Calculated properties

formula	symmetry	method	reflectivity (450 nm) [%]	reflectivity (550 nm) [%]	reflectivity (633 nm) [%]	reflectivity (650 nm) [%]
Sc6Ge2PSe3	C2/m	r²SCAN	35	39	43	43
Pd14ZnAl	P4/mmm	r²SCAN	61	67	69	70
AgZn4	Immm	r²SCAN	80	82	84	84
CaMgPt2Al	I-4m2	r²SCAN	47	59	59	62